Calculated properties

| Compound | Symmetry | Case | Method | Surface ionization energy [eV] |
|---|---|---|---|---|
| Sr$_2$Ga$_2$S$_5$(010) surface | Pbca | outermost layer S, subsurface S and 2 Sr, from the bulk band edges | r2SCAN | 5.2 |